We ran r2SCAN+rVV10 shifted to the HSE06 gap on monoclinic AcCa2LiSe4 in P2/m, No. 10 and found that its computed optical absorption onset relative to Eg is 0.93 eV, its E_onset (direct absorption, α = 10/μm) is 3.66 eV, its coefficient of direct absorption for 589 nm light is 0.00 per μm and its ideal PCE at 0.5 μm absorber thickness (direct transitions only) is 2.6 %.
When orthorhombic AlLa3Te6 in Cmc2_1, No. 36 is calculated with r2SCAN+rVV10 shifted to the HSE06 gap, the computed optical absorption onset relative to Eg is 0.21 eV, the E_onset (direct absorption, α = 10/μm) is 2.71 eV, the coefficient of direct absorption for 589 nm light is 3.7 per μm and the ideal PCE at 0.5 μm absorber thickness (direct transitions only) is 20.9 %.
When tetragonal AlIn2P3 in I-4m2, No. 119 is calculated with r2SCAN shifted to the HSE06 gap, the computed optical absorption onset relative to Eg is 0.06 eV, the E_onset (direct absorption, α = 10/μm) is 3.06 eV, the coefficient of direct absorption for 589 nm light is 0.39 per μm and the ideal PCE at 0.5 μm absorber thickness (direct transitions only) is 18.4 %.
We ran r2SCAN+rVV10 shifted to the HSE06 gap on monoclinic AuPaTe3Tl in P2_1/m, No. 11 and found that its computed optical absorption onset relative to Eg is 0.11 eV, its E_onset (direct absorption, α = 10/μm) is 2.22 eV, its coefficient of direct absorption for 589 nm light is 7.5 per μm and its ideal PCE at 0.5 μm absorber thickness (direct transitions only) is 28.3 %.
We ran r2SCAN shifted to the HSE06 gap on BaAg2GeS4 in I-42m and found that its computed optical absorption onset relative to Eg is 1.23 eV, its E_onset (direct absorption, α = 10/μm) is 3.33 eV, its coefficient of direct absorption for 589 nm light is 0.00 per μm and its ideal PCE at 0.5 μm absorber thickness (direct transitions only) is 3.3 %.
We ran r2SCAN+rVV10 shifted to the HSE06 gap on Sr4BiS2 in Cmcm and found that its computed optical absorption onset relative to Eg is 0.25 eV, its E_onset (direct absorption, α = 10/μm) is 1.29 eV, its coefficient of direct absorption for 589 nm light is 9.4 per μm and its ideal PCE at 0.5 μm absorber thickness (direct transitions only) is 18.1 %.
We ran r2SCAN shifted to the HSE06 gap on orthorhombic CuPbSe3Y in Cmcm, No. 63 and found that its computed optical absorption onset relative to Eg is 0.20 eV, its E_onset (direct absorption, α = 10/μm) is 2.79 eV, its coefficient of direct absorption for 589 nm light is 0.00 per μm and its ideal PCE at 0.5 μm absorber thickness (direct transitions only) is 15.9 %.
We ran r2SCAN+rVV10 shifted to the HSE06 gap on orthorhombic AgSnTe3Y in Cmcm, No. 63 and found that its computed optical absorption onset relative to Eg is 0.96 eV, its E_onset (direct absorption, α = 10/μm) is 1.90 eV, its coefficient of direct absorption for 589 nm light is 20 per μm and its ideal PCE at 0.5 μm absorber thickness (direct transitions only) is 9.0 %.
When monoclinic BrGeI2Rb in Cm, No. 8 is calculated with r2SCAN+rVV10 shifted to the HSE06 gap, the computed optical absorption onset relative to Eg is 0.09 eV, the E_onset (direct absorption, α = 10/μm) is 1.88 eV, the coefficient of direct absorption for 589 nm light is 17 per μm and the ideal PCE at 0.5 μm absorber thickness (direct transitions only) is 28.7 %.
We ran r2SCAN+rVV10 shifted to the HSE06 gap on Na2PuSnCl8 in P2/m and found that its computed optical absorption onset relative to Eg is 0.01 eV, its E_onset (direct absorption, α = 10/μm) is 0.31 eV, its coefficient of direct absorption for 589 nm light is 0.81 per μm and its ideal PCE at 0.5 μm absorber thickness (direct transitions only) is 0.3 %.
When hexagonal AgCuO2 in P6_3/mmc, No. 194 is calculated with r2SCAN shifted to the HSE06 gap, the computed optical absorption onset relative to Eg is 1.30 eV, the E_onset (direct absorption, α = 10/μm) is 2.49 eV, the coefficient of direct absorption for 589 nm light is 0.11 per μm and the ideal PCE at 0.5 μm absorber thickness (direct transitions only) is 6.2 %.
When monoclinic Ba3Li4N6Si2 in C2/m, No. 12 is calculated with r2SCAN shifted to the HSE06 gap, the computed optical absorption onset relative to Eg is 0.07 eV, the E_onset (direct absorption, α = 10/μm) is 3.58 eV, the coefficient of direct absorption for 589 nm light is 0.00 per μm and the ideal PCE at 0.5 μm absorber thickness (direct transitions only) is 7.4 %.
When Cs2KInAs2 in Ibam is calculated with r2SCAN+rVV10 shifted to the HSE06 gap, the computed optical absorption onset relative to Eg is 0.28 eV, the E_onset (direct absorption, α = 10/μm) is 2.34 eV, the coefficient of direct absorption for 589 nm light is 5.5 per μm and the ideal PCE at 0.5 μm absorber thickness (direct transitions only) is 23.7 %.
We ran r2SCAN+rVV10 shifted to the HSE06 gap on orthorhombic Ag3CsHo2Te5 in Cmcm, No. 63 (remark: 4f levels left out) and found that its computed optical absorption onset relative to Eg is 0.46 eV, its E_onset (direct absorption, α = 10/μm) is 2.55 eV, its coefficient of direct absorption for 589 nm light is 0.97 per μm and its ideal PCE at 0.5 μm absorber thickness (direct transitions only) is 16.5 %.
We ran r2SCAN shifted to the HSE06 gap on orthorhombic BaCa3Ge2 in Pmc2_1, No. 26 and found that its computed optical absorption onset relative to Eg is 0.06 eV, its E_onset (direct absorption, α = 10/μm) is 1.60 eV, its coefficient of direct absorption for 589 nm light is 45 per μm and its ideal PCE at 0.5 μm absorber thickness (direct transitions only) is 22.1 %.
We ran r2SCAN+rVV10 shifted to the HSE06 gap on trigonal Ge2Se3Sn in P3m1, No. 156 and found that its computed optical absorption onset relative to Eg is 0.01 eV, its E_onset (direct absorption, α = 10/μm) is 1.07 eV, its coefficient of direct absorption for 589 nm light is 59 per μm and its ideal PCE at 0.5 μm absorber thickness (direct transitions only) is 13.7 %.
We ran r2SCAN shifted to the HSE06 gap on Ca3Al2P4 in Pnnm and found that its computed optical absorption onset relative to Eg is 0.50 eV, its E_onset (direct absorption, α = 10/μm) is 3.34 eV, its coefficient of direct absorption for 589 nm light is 0.63 per μm and its ideal PCE at 0.5 μm absorber thickness (direct transitions only) is 13.1 %.
When Cs2Pb2TeSe2 in C2/m is calculated with r2SCAN+rVV10 shifted to the HSE06 gap, the computed optical absorption onset relative to Eg is 0.80 eV, the E_onset (direct absorption, α = 10/μm) is 2.09 eV, the coefficient of direct absorption for 589 nm light is 12 per μm and the ideal PCE at 0.5 μm absorber thickness (direct transitions only) is 13.8 %.
We ran r2SCAN+rVV10 shifted to the HSE06 gap on C30H18N4 in P-1 and found that its computed optical absorption onset relative to Eg is 0.01 eV, its E_onset (direct absorption, α = 10/μm) is 1.93 eV and its ideal PCE at 0.5 μm absorber thickness (direct transitions only) is 17.1 %.
We ran r2SCAN+U shifted to the HSE06 gap on tetragonal NiO6PdU in P4_2nm, No. 102 and found that its computed optical absorption onset relative to Eg is 0.09 eV, its E_onset (direct absorption, α = 10/μm) is 2.69 eV, its coefficient of direct absorption for 589 nm light is 0.00 per μm and its ideal PCE at 0.5 μm absorber thickness (direct transitions only) is 12.8 %.
We ran r2SCAN+rVV10 shifted to the HSE06 gap on monoclinic Ac2Rb3S6U in C2/m, No. 12 and found that its computed optical absorption onset relative to Eg is 0.03 eV, its E_onset (direct absorption, α = 10/μm) is 4.34 eV, its coefficient of direct absorption for 589 nm light is 3.5 per μm and its ideal PCE at 0.5 μm absorber thickness (direct transitions only) is 30.1 %.
When AgIn2SbO6 in R3 is calculated with r2SCAN shifted to the HSE06 gap, the computed optical absorption onset relative to Eg is 0.17 eV, the E_onset (direct absorption, α = 10/μm) is 4.09 eV, the coefficient of direct absorption for 589 nm light is 1.5 per μm and the ideal PCE at 0.5 μm absorber thickness (direct transitions only) is 21.3 %.
We ran r2SCAN+rVV10 shifted to the HSE06 gap on monoclinic KTe3TlZr in P2_1/m, No. 11 and found that its computed optical absorption onset relative to Eg is 0.26 eV, its E_onset (direct absorption, α = 10/μm) is 1.29 eV, its coefficient of direct absorption for 589 nm light is 25 per μm and its ideal PCE at 0.5 μm absorber thickness (direct transitions only) is 17.8 %.
We ran r2SCAN+rVV10 shifted to the HSE06 gap on monoclinic Li2MgTe4Zr in P2/m, No. 10 and found that its computed optical absorption onset relative to Eg is 0.02 eV, its E_onset (direct absorption, α = 10/μm) is 1.84 eV, its coefficient of direct absorption for 589 nm light is 34 per μm and its ideal PCE at 0.5 μm absorber thickness (direct transitions only) is 13.7 %.